- barium copper oxide (BaCu₂O₂) in I4₁/amd: PBEsol directionally averaged linear coefficient of thermal expansion (CTE) at 300 K 8.328 ×10⁻⁶ K⁻¹, Grüneisen constant γ at 300 K 0.827, Cp (300 K) 107.75 J/(mol K), absolute entropy at 298.15 K 163.10 J/(mol K)